DFT results

| Crystal | Symmetry | Case | Theory | Remark | Result |
|---|---|---|---|---|---|
| Ca3GaN3 | P63/m | - | r2SCAN | - | calculated minimum direct band gap 1.51 eV |
| half-Heusler YNiSb | - | structure from r2SCAN relaxation | HLE17 | - | calculated minimum direct band gap 1.04 eV |
| ordered GeTe0.75Se0.25 | P2/c, No. 13 | - | r2SCAN+rVV10 | - | calculated minimum direct band gap 0.39 eV; calculated band gap with SOC 0.29 eV |
| C4H10N8O6Sr | P-1, No. 2 | - | HSE06 | - | calculated minimum direct band gap 2.99 eV; calculated band gap with SOC 2.93 eV |
| (NH4)2ZnF4 | P2_1/c, No. 14 | - | HSE06 | - | calculated minimum direct band gap 6.73 eV; calculated band gap with SOC 6.73 eV |
| LiAmW2O8 | P2/c, No. 13 | - | HSE06 | - | calculated minimum direct band gap 3.03 eV |
| TbZrVO6 | P4/nmm | - | r2SCAN | 4f levels left out | calculated minimum direct band gap 1.16 eV |
| Tl2RhNp3O12 | P1, No. 1 | - | HSE06 | - | calculated minimum direct band gap 1.41 eV |